MoP (space group P63/mmc) | PET-OMAD-S (machine-learned potential) | unit cell volume (4 atoms): 56.34 Å³